Calculated properties

Q: What does DFT-r2SCAN give for Ti₂NbRu₃ [P4/mmm]?
A: The energy above hull (E_hull) is 16 meV/atom, the E_coh is 6.43 eV/atom, the density of states at the Fermi level is 0.48 per eV per atom, the γ_band is 6.78 mJ/(mol K²) and the ρ_calc is 9.17 g/cm3.

Task: estimate the r2SCAN+rVV10 result for NaCePdSe3 [P21/m].
Answer: energy above hull (E_hull) 130 meV/atom, E_coh 4.30 eV/atom, density of states at the Fermi level 0.31 per eV per atom, γ_band 4.38 mJ/(mol K²) and ρ_calc 5.55 g/cm3